DFT results

Q: What does PBEsol give for orthorhombic Na₂UF₆ in No. 71?
A: The unit-cell volume (18 atoms) is 251.1 Å³.